First-principles data

crystal, symmetry, method, remark, result
copper indium selenide, C2/m, PBE, -, volume of the conventional unit cell 167.7 Å³; number of formula units Z 2
Cs2KCu44Ag6, P3, r²SCAN, -, cell volume V (Z = 1) 888.3 Å³
potassium chromite, P6_3/mmc, MACE-MPA-0 (machine-learned potential), not the ground state, volume of the unit cell 102.1 Å³; number of formula units Z 2
Chevrel-phase NaMo6Se8, -, r²SCAN+rVV10, -, "conventional cell volume (hexagonal axes, Z = 3) 938.4 Å³; volume per atom 20.85 Å³"
Cd6SSe5, P31m, Stillinger-Weber (force field), -, unit cell volume 326.2 Å³; number of atoms in the cell 12
BaMgBiBr, R-3m, optB88-vdW, -, conventional cell volume (hexagonal axes) 858.9 Å³; number of formula units Z 6
LaCoInGa, Cmmm, PBEsol, -, cell volume 334.4 Å³; number of formula units Z 4
ZrTiGeS6, P3m1, rVV10, -, cell volume (Z = 1) 188.6 Å³; volume per atom 20.96 Å³